First-principles data

| Crystal | Space group | Functional | Remark | Energy of dissociatively adsorbed H2O with adjacent fragments, using the r²SCAN functional [eV] |
|---|---|---|---|---|
| Zr16N17(104) surface | P-1 | DFT (r2SCAN) | on (104), O next to Zr, H to N | -1.67 |